Sn2SiGeO8 [Pmma, orthorhombic]
functional: rigid-ion Morse (force field)
conventional cell volume: 248.7 Å³
number of formula units Z: 2

Mn2WO6 [P42/mnm, tetragonal]
functional: r²SCAN+U
volume of the unit cell (18 atoms): 194.6 Å³
volume per atom: 10.81 Å³

CsTi27Mo6C30O6 [P-31m]
functional: r²SCAN
unit-cell volume (Z = 1): 775.6 Å³
volume per atom: 11.08 Å³

B3SbN2As2 [P3m1, trigonal]
functional: LDA
conventional cell volume: 99.63 Å³
number of formula units Z: 1
volume per atom: 12.45 Å³

D022 VAl3
functional: LDA
unit-cell volume: 112.5 Å³
number of atoms in the cell: 8

BaAg2AlSe4 [I-42m, tetragonal]
functional: HSE06
unit cell volume: 418.4 Å³
number of formula units Z: 2

Nb2WS2Se4 [P3m1, trigonal]
functional: r²SCAN+D3(BJ)
cell volume V (Z = 1): 190.7 Å³

InAuSb2 [P-4m2, tetragonal]
functional: MACE-MPA-0 (machine-learned potential)
unit cell volume: 131.6 Å³
number of formula units Z: 1
volume per atom: 32.91 Å³

KFeO2 [P3121, trigonal]
functional: r²SCAN+U
cell volume V: 191.2 Å³
number of formula units Z: 3

TiS [P63/mmc]
functional: SevenNet-0 (machine-learned potential)
volume of the unit cell: 59.65 Å³
number of formula units Z: 2

Mo2CoPt [Pmm2, orthorhombic]
functional: r²SCAN
cell volume (Z = 1): 56.92 Å³

SrAu2Zn3 [C2/m]
functional: r²SCAN
unit cell volume (24 atoms): 493.9 Å³

Zn2Ni3Si [R-3m, rhombohedral]
functional: PET-OMat-S (machine-learned potential)
unit cell volume (hexagonal axes): 222.8 Å³
number of formula units Z: 3

GdAlSi [I41md, tetragonal]
functional: r²SCAN
cell volume (Z = 4): 247.3 Å³
volume per atom: 20.61 Å³

Bi2S2Te [C2/m, monoclinic]
functional: HSE06+D3
conventional cell volume (10 atoms): 292.0 Å³

CrReO6 [P4/mmm, tetragonal]
functional: CHGNet 0.3.0 (machine-learned potential)
unit cell volume: 105.6 Å³
number of formula units Z: 1
volume per atom: 13.20 Å³

Lu3MgN [Pm-3m, cubic]
functional: r²SCAN
unit cell volume (5 atoms): 105.5 Å³

NaBe4TaO7 [F-43m, cubic]
functional: r²SCAN
unit cell volume (Z = 4): 457.1 Å³

Zr2Co3Al [R-3m]
functional: r²SCAN
volume of the unit cell (hexagonal axes): 255.0 Å³
number of atoms in the cell: 18

Rb3CrTe4 [I-43m, cubic]
functional: PBEsol
cell volume V: 630.9 Å³
number of formula units Z: 2

Cs5KTi2O7 [Pc]
functional: r²SCAN
unit cell volume: 699.6 Å³
number of atoms in the cell: 30

SrZrSe3 [Pnma, orthorhombic]
functional: HSE06+D3
cell volume V: 488.8 Å³
number of atoms in the cell: 20

LaRu3Ni2 [P6/mmm, hexagonal]
functional: PBEsol
volume of the unit cell: 93.72 Å³
number of formula units Z: 1

BaCaBeSb2 [Cmc21, orthorhombic]
functional: HISS
volume of the unit cell: 598.8 Å³
number of atoms in the cell: 20

RuPdGe2 [P21, monoclinic]
functional: PBEsol
unit cell volume: 115.3 Å³
number of formula units Z: 2
volume per atom: 14.41 Å³

Rb2NiC2 [P-3m1]
functional: r²SCAN+rVV10
unit cell volume: 121.0 Å³
number of formula units Z: 1

GdPt2 [Fd-3m]
functional: PBE
unit cell volume (Z = 8): 461.8 Å³

GaAlP2 [I-42d]
functional: PBEsol+D3(BJ)
unit cell volume: 321.5 Å³
number of formula units Z: 4

K2SnBr6 [Pnnm, orthorhombic]
functional: r²SCAN+rVV10
unit cell volume (18 atoms): 652.7 Å³

Sr2TiNbO6 [I4/m, tetragonal]
functional: PBEsol
cell volume: 247.2 Å³
number of formula units Z: 2

CaMnF4 [I4/mcm, tetragonal]
functional: PBE
unit-cell volume (Z = 4): 322.2 Å³

CrAl12 [Im-3]
functional: HSE12s
unit cell volume (Z = 2): 414.5 Å³